First-principles data

Within r2SCAN with the coupling to phonons, CoNiGe4 (#123) (spin-orbit: if heavy) is found to have a Sommerfeld coefficient γ (r2SCAN, SOC-corrected where applicable) of 4.28 mJ/(mol K²).